With r²SCAN, we obtain for monoclinic BePbSiO₄ in Cm, No. 8 a b-axis hole effective mass of 0.75 m₀, a hole eff. mass (11° from ab-plane normal) of 2.5 m₀ and a hole effective mass m_h* at 11° from [100] of 11 m₀.
With r²SCAN, we obtain for Mg2InAlF8 in C2/m a hole mass m_h at 13 degrees from [101̄] of 1.4 m₀, a b-axis hole effective mass of 2.0 m₀ and a hole mass m_h at 7 degrees from [101] of 3.0 m₀.
Calculations on K2CdP2O7 in C2/c with r²SCAN yield a hole effective mass m_h* at 4° from [100] of 2.1 m₀, a b-axis hole effective mass of 4.4 m₀ and a hole eff. mass (4° from ab-plane normal) of 6.9 m₀.
With r²SCAN+rVV10, we obtain for tetragonal Bi₂Ba₅OTe in P4/mmm, No. 123 a m_h (∥ ab) of 0.21 m₀ and a hole effective mass along the c axis of 4.5 m₀.
Calculations on Sr2ScRhO5 in Cmc21 with r²SCAN yield a m_h* along a of 2.1 m₀, a b-axis hole effective mass of 18 m₀ and a hole effective mass along the c axis of 34 m₀.
With r²SCAN, we obtain for CaGe2P2 in P42mc a m_h (∥ ab) of 0.33 m₀ and a hole effective mass along the c axis of 0.35 m₀.
Calculations on orthorhombic rubidium bismuth fluoride (Rb₄BiF) in Cmcm, No. 63 with r²SCAN+rVV10 yield a m_h* along a of 0.56 m₀, a b-axis hole effective mass of 2.2 m₀ and a hole effective mass along the c axis of 3.3 m₀.
With r²SCAN+U, we obtain for monoclinic rubidium chromium rhenium oxide (RbCrReO₆) in C2, No. 5 a m_h* along a of 3.2 m₀ and a b-axis hole effective mass of 3.8 m₀.
Calculations on rhombohedral rubidium rhodium uranium oxide (Rb₂RhU₃O₁₂) in R3̄m, No. 166 with r²SCAN yield a m_h (∥ ab) of 3.0 m₀ and a hole effective mass along the c axis of 13 m₀.
With r²SCAN, we obtain for apatite-type NaSr₃YP₃O₁₂F in P3̄, No. 147 a m_h (∥ ab) of 13 m₀ and a hole effective mass along the c axis of 9.1 m₀.
With r²SCAN, we obtain for tetragonal rubidium silver niobium oxide (Rb₂AgNbO₄) in I4̄, No. 82 a m_h (∥ ab) of 5.7 m₀ and a hole effective mass along the c axis of 2.6 m₀.
With r²SCAN+rVV10, we obtain for triclinic C₁₄H₁₄B₂N₂NiO₈S₄ in P1̄, No. 2 a m_h* along a of 2.1 m₀.